Calculated properties

| Crystal | Symmetry | Theory | Result |
|---|---|---|---|
| Sc3As2 | R-3m | HSE06 | volume of the unit cell (hexagonal axes) 341.3 Å³; number of formula units Z 3; volume per atom 22.75 Å³ |
| ErAu2 | I4/mmm | AM05 | volume of the unit cell (6 atoms) 117.8 Å³ |
| LiLuMg12Se13S | P3m1 | r²SCAN+rVV10 | volume of the unit cell (Z = 1) 576.8 Å³; volume per atom 20.60 Å³ |
| ordered AgTe0.5Se1.5 | P6_3cm | r²SCAN+rVV10 | volume of the unit cell (12 atoms) 285.1 Å³ |
| Ga4As3Sb | Pmm2 | RPBE | volume of the unit cell 212.4 Å³; number of formula units Z 1 |
| TlLa2VMo2O12 | P-1 | r2SCAN | volume of the unit cell (36 atoms) 540.0 Å³ |
| ZrTiPt2Sn2 | Pm | r2SCAN | volume of the unit cell 497.0 Å³; number of formula units Z 4 |
| AgCoNiF6 | P4_2nm | PBE+U | volume of the unit cell 231.7 Å³; number of atoms in the cell 18 |
| TaReO6 | P1 | r2SCAN | volume of the unit cell (Z = 1) 108.5 Å³ |
| Heusler Ni2VGa | - | BLYP | volume of the unit cell 204.2 Å³; number of atoms in the cell 16; volume per atom 12.76 Å³ |
| MnAu2Sn6 | Immm | r2SCAN | volume of the unit cell (Z = 2) 441.8 Å³ |
| Hf2ZrGeO8 | P2 | PBE | volume of the unit cell 161.7 Å³; number of atoms in the cell 12 |
| Sc17SnSe18S18 | P1 | r2SCAN | volume of the unit cell 2347 Å³; number of atoms in the cell 108 |
| SrAg2Ga | Pnma | r2SCAN | volume of the unit cell (Z = 4) 361.4 Å³; volume per atom 22.59 Å³ |
| Li2TeBr6 | P-31m | MACE-MPA-0+D3(BJ) (machine-learned potential) | volume of the unit cell 246.1 Å³; number of atoms in the cell 9 |
| AlB7N8 | P-6m2 | PBE+D3(BJ) | volume of the unit cell 158.6 Å³; number of formula units Z 1 |
| BeCd2HgSe4 | Pmm2 | PBEsol | volume of the unit cell 200.5 Å³; number of formula units Z 1 |
| ordered Zr0.5Ti0.5Te2 | P2/m | LDA | volume of the unit cell 161.8 Å³; number of atoms in the cell 6 |
| MoP | P-6m2 | RPBE | volume of the unit cell (2 atoms) 29.54 Å³ |
| Yb6LuScO2 | Fm-3m | MACE-MPA-0 (machine-learned potential) | volume of the unit cell (40 atoms) 1005 Å³ |
| Ca7Zr8Ge(BO3)16 | R3 | r2SCAN | volume of the unit cell (hexagonal axes, Z = 3) 2726 Å³ |
| WAl4 | Cm | MACE-MPA-0 (a learned potential that was trained on PBE), at its own relaxed structure and not DFT's | volume of the unit cell (30 atoms) 475.8 Å³ |
| Ca2Pd2In | P4/mbm | r2SCAN | volume of the unit cell (10 atoms) 225.7 Å³; volume per atom 22.57 Å³ |
| YPd4Al8 | I4/mmm | r²SCAN+rVV10 | volume of the unit cell 413.9 Å³; number of atoms in the cell 26 |
| Li3Mg5GeSb3 | R3m | r2SCAN | volume of the unit cell (hexagonal axes) 848.5 Å³; number of atoms in the cell 36 |
| 2H-SiC | - | PBE+D3(BJ) | volume of the unit cell (Z = 2) 41.11 Å³; volume per atom 10.28 Å³ |
| beta-K2SO4 | - | r2SCAN | volume of the unit cell 429.8 Å³; number of formula units Z 4 |
| YRu2Ge2 | I4/mmm | LDA | volume of the unit cell 169.1 Å³; number of atoms in the cell 10 |
| Y3RuO | Pnma | r2SCAN | volume of the unit cell (Z = 4) 404.8 Å³ |
| Ir3Rh3Al2 | Pmmm | MACE-MPA-0 (machine-learned potential) | volume of the unit cell 114.2 Å³; number of formula units Z 1 |
| HfWN2 | P-6m2 | r2SCAN | volume of the unit cell 43.82 Å³; number of atoms in the cell 4; volume per atom 10.95 Å³ |
| BaCa2PAs | P4mm | PBEsol | volume of the unit cell (5 atoms) 176.5 Å³ |